Simulation summary

Formula & Symmetry & Functional & net magnetization [μB/atom] \\
\hline
Ca$_{13}$Sc$_{6}$F$_{43}$ & R3, rhombohedral & DFT (r2SCAN) & 0.02 \\